First-principles data

Within r2SCAN+U, Ra2CrPaO6 [Fm-3m] is found to have a total magnetic moment of 0.00 μB/formula unit.